Computed values

Formula & Space group & Functional & Result \\
\hline
Ta2VB2 & P4/mbm & PBE & unit-cell volume (Z = 2) 117.6 Å³ \\
orthorhombic CSi$_6$Sn$_3$ & Imm2 & r2SCAN & unit-cell volume (20 atoms) 435.6 Å³ \\
Sr2Ir2GaGe & P4mm & optB86b-vdW & unit cell volume (6 atoms) 137.6 Å³; volume per atom 22.93 Å³ \\
cubic Cu$_2$TiZn & F$\bar{4}$3m & r2SCAN & unit cell volume (16 atoms) 208.8 Å³; volume per atom 13.05 Å³ \\